DFT results

Nb$_{5}$Ir$_{4}$Pd (#123), -2% uniaxial strain parallel to [001] by DFT-r2SCAN => mean ε$_{trans}$ 0.631 %